Simulation summary

compound & space group & system & method & average surface stress (fxx + fyy)/2 (positive in tension) [N/m] \\
\hline
Nb6InSb & Pm-3, No. 200 & (100)-oriented surface, a half layer of Nb2Sb termination above Nb & DFT-r2SCAN & 1.5 \\
Zn2Ti3O8 & C2/m & (110) surface, ending in O over O and Zn & DFT-r2SCAN & -1.1 \\